First-principles data

Q: What does r2SCAN give for SrPb$_{2}$CdF$_{8}$ (strontium lead cadmium fluoride) (Pmmm, #47)?
A: The valence-band separation E$_{v1}$ − E$_{v2}$ is 0.03 eV.

Q: What does r2SCAN give for RbInO2 (R-3m)?
A: The valence-band separation E$_{v1}$ − E$_{v2}$ is 0.00 eV.

Task: estimate the r2SCAN result for LiAgHfCl$_{6}$ (lithium silver hafnium chloride) (P$\bar{3}$1c, #163).
Answer: valence-band separation E$_{v1}$ − E$_{v2}$ 0.00 eV

Task: estimate the r²SCAN+rVV10 result for Tl4OsO5 (I4).
Answer: valence-band separation E$_{v1}$ − E$_{v2}$ 1.64 eV

Q: What does r²SCAN+rVV10 give for C$_{13}$H$_{16}$N$_{4}$OS (P$\bar{1}$, #2)?
A: The valence-band separation E$_{v1}$ − E$_{v2}$ is 0.01 eV.

Task: estimate the r²SCAN+rVV10 result for C$_{6}$H$_{9}$ClN$_{2}$O$_{6}$S (P2$_{1}$, #4).
Answer: valence-band separation E$_{v1}$ − E$_{v2}$ 0.00 eV

Task: estimate the r2SCAN result for KAc$_{2}$TaO$_{6}$ (potassium actinium tantalum oxide) (C2/m, #12).
Answer: valence-band separation E$_{v1}$ − E$_{v2}$ 0.01 eV

Task: estimate the r²SCAN+rVV10 result for CaSn$_{2}$P$_{2}$ (calcium tin phosphide) (P6$_{3}$/mmc, #194).
Answer: valence-band separation E$_{v1}$ − E$_{v2}$ 0.86 eV

Task: estimate the r²SCAN+rVV10 result for K4P2S6 (P21/c).
Answer: valence-band separation E$_{v1}$ − E$_{v2}$ 0.00 eV

Q: What does r2SCAN give for Tl$_{3}$Mg$_{2}$ZnF$_{9}$ (thallium magnesium zinc fluoride) (P$\bar{3}$m1, #164)?
A: The valence-band separation E$_{v1}$ − E$_{v2}$ is 0.03 eV.

Task: estimate the r²SCAN+rVV10 result for NaTlBr$_{4}$ (sodium thallium bromide) (Cmcm, #63).
Answer: valence-band separation E$_{v1}$ − E$_{v2}$ 0.00 eV